With r2SCAN meta-GGA, we obtain for Hf2Nb3Si4 in P21/c a net moment m per formula unit of 0.00 μB.

With PBE+U, we obtain for Fe5CrO8 in P2/m (remark: another spin order may be lower) a total magnetic moment of 10.00 μB per formula unit.

With r2SCAN meta-GGA, we obtain for hexagonal Zr7Rh3 in P6_3mc a magnetic moment per formula unit of 0.00 μB.

With r²SCAN+rVV10, we obtain for orthorhombic CaBiO2I in Cmmm a total magnetization of 0.00 μB per formula unit.